Simulation summary

* SrDyAuTe3 (space group Pnma), temperature: 300: Boltzmann equation in PET-OMat, on a structure that the potential relaxed and DFT didn't mean relative phonon linewidth at room temperature (BTE, machine-learning potential) 15.40 %